Compound  Space group  System  Functional  Remark  Result
Ba₂CaPd₃O₆  Fmmm, No. 69  cobalt on the palladium site, 8g (0.33, 0, 0)  r2SCAN with HSE06 band edges  further charges may be stable  no. of unpaired electrons for defect charge +1 2
calcium ferrite-type strontium indate  -  strontium on the indium site, 4c (0.07, 0.25, 0.39)  r2SCAN with HSE06 band edges  -  no. of unpaired electrons for defect charge +1 0.00; no. of unpaired electrons for defect charge 0 1; no. of unpaired electrons for defect charge -1 0.00
AgNb3O8  Ibam  interstitial O  r2SCAN with HSE06 band edges  further charges may be stable  no. of unpaired electrons for defect charge +1 1; no. of unpaired electrons for defect charge 0 0.00; no. of unpaired electrons for defect charge -2 0.00
BaAgSF  P4/nmm, No. 129  nickel on the silver site  r2SCAN with HSE06 band edges  further charges may be stable  no. of unpaired electrons for defect charge +2 3; no. of unpaired electrons for defect charge +1 2; no. of unpaired electrons for defect charge 0 1; no. of unpaired electrons for defect charge -1 0.00
lanthanum oxysulfate (La₂O₂(SO₄))  C2/c, No. 15  missing lanthanum atom  r2SCAN with HSE06 band edges  -  no. of unpaired electrons for defect charge +2 1; no. of unpaired electrons for defect charge +1 0.00; no. of unpaired electrons for defect charge 0 1; no. of unpaired electrons for defect charge -1 0.00; no. of unpaired electrons for defect charge -3 0.00
Nb₂PS₁₀  P2₁2₁2, No. 18  missing niobium atom, 4c (0.21, 0.75, 0.43)  r2SCAN+rVV10 with HSE06 band edges  further charges may be stable  no. of unpaired electrons for defect charge 0 1; no. of unpaired electrons for defect charge -1 2; no. of unpaired electrons for defect charge -2 1
strontium disulfide (SrS₂)  I4/mcm, No. 140  fluorine on the sulfur site  r2SCAN with HSE06 band edges  further charges may be stable  no. of unpaired electrons for defect charge 0 1; no. of unpaired electrons for defect charge -1 0.00
InGaN₂  Pmc2₁, No. 26  missing gallium atom  r2SCAN with HSE06 band edges  -  no. of unpaired electrons for defect charge +3 0.00; no. of unpaired electrons for defect charge +2 1; no. of unpaired electrons for defect charge +1 0.00
AgVO₃·H₂O  Pnma, No. 62  silicon on the vanadium site  r2SCAN+rVV10 with HSE06 band edges  further charges may be stable  no. of unpaired electrons for defect charge 0 1; no. of unpaired electrons for defect charge -1 0.00
KAuS5  Ibam  As on S's site, site 16k at 0.21 0.18 0.11  r2SCAN with HSE06 band edges  -  no. of unpaired electrons for defect charge +1 0.00; no. of unpaired electrons for defect charge 0 1; no. of unpaired electrons for defect charge -1 0.00
orthorhombic germanium monosulfide  Pnma, No. 62  nitrogen on the sulfur site  r2SCAN+rVV10 with HSE06 band edges  -  no. of unpaired electrons for defect charge 0 1; no. of unpaired electrons for defect charge -1 0.00
Ca₂Zr₃O₈  C2/m, No. 12  lithium on the calcium site  r2SCAN with HSE06 band edges  further charges may be stable  no. of unpaired electrons for defect charge 0 1; no. of unpaired electrons for defect charge -1 0.00
AuSbO₃  C2/m, No. 12  missing antimony atom  r2SCAN with HSE06 band edges  further charges may be stable; The perfect crystal gains by a distortion that a defect or a carrier set off in another calculation, so it is probably unstable at 0 K, and these numbers are for the undistorted form  no. of unpaired electrons for defect charge -1 0.00; no. of unpaired electrons for defect charge -2 1
wurtzite beryllium selenide  -  native beryllium interstitial  r2SCAN with HSE06 band edges  -  no. of unpaired electrons for defect charge +2 0.00; no. of unpaired electrons for defect charge +1 1; no. of unpaired electrons for defect charge 0 0.00; no. of unpaired electrons for defect charge -1 1; no. of unpaired electrons for defect charge -2 0.00
InAlN2  Pna21  N on In's site  r2SCAN with HSE06 band edges  -  no. of unpaired electrons for defect charge +2 0.00; no. of unpaired electrons for defect charge 0 0.00; no. of unpaired electrons for defect charge -1 1
Al₂MoO₆  P4₂/mnm, No. 136  missing molybdenum atom  r2SCAN with HSE06 band edges  -  no. of unpaired electrons for defect charge +1 3; no. of unpaired electrons for defect charge 0 0.00; no. of unpaired electrons for defect charge -1 1; no. of unpaired electrons for defect charge -2 0.00
Cd₄ZnS₅  R3m, No. 160  missing cadmium atom, on the 3a site, fractional coordinates 0, 0, 0.2  r2SCAN with HSE06 band edges  further charges may be stable  no. of unpaired electrons for defect charge +4 0.00; no. of unpaired electrons for defect charge +2 0.00; no. of unpaired electrons for defect charge -1 1; no. of unpaired electrons for defect charge -2 0.00
Cu2MgSiSe2S2  Fmm2  Si vacancy  r2SCAN with HSE06 band edges  -  no. of unpaired electrons for defect charge -1 1; no. of unpaired electrons for defect charge -3 1
MgCdTe₂  I4̄2d, No. 122  native cadmium interstitial  r2SCAN+rVV10 with HSE06 band edges  further charges may be stable  no. of unpaired electrons for defect charge +2 0.00; no. of unpaired electrons for defect charge +1 1; no. of unpaired electrons for defect charge 0 0.00
Li2In2SiSe6  Cc  Si on In's site, site 4a at 0.02 0.4 0.31  r2SCAN+rVV10 with HSE06 band edges  further charges may be stable  no. of unpaired electrons for defect charge +1 0.00; no. of unpaired electrons for defect charge 0 1
ZnBe₃Te₄  P4̄3m, No. 215  missing tellurium atom  r2SCAN with HSE06 band edges  further charges may be stable  no. of unpaired electrons for defect charge +2 0.00; no. of unpaired electrons for defect charge 0 0.00; no. of unpaired electrons for defect charge -1 1; no. of unpaired electrons for defect charge -2 0.00
MgCrO4  Cmcm  O vacancy, site 8f at 0 0.25 0.04  r2SCAN with HSE06 band edges  further charges may be stable  no. of unpaired electrons for defect charge +2 0.00; no. of unpaired electrons for defect charge +1 1
BaTa₆O₁₆  Amm2, No. 38  missing barium atom  r2SCAN with HSE06 band edges  By its imaginary polar vibration the perfect crystal would distort at 0 K, and these numbers are for the undistorted form  no. of unpaired electrons for defect charge -1 1; no. of unpaired electrons for defect charge -2 0.00
15R-zinc sulfide  R3m, No. 160  sulfur on the zinc site, on the 3a site, fractional coordinates 0, 0, 0  r2SCAN with HSE06 band edges  -  no. of unpaired electrons for defect charge +2 0.00; no. of unpaired electrons for defect charge +1 1; no. of unpaired electrons for defect charge 0 0.00; no. of unpaired electrons for defect charge -1 1; no. of unpaired electrons for defect charge -2 0.00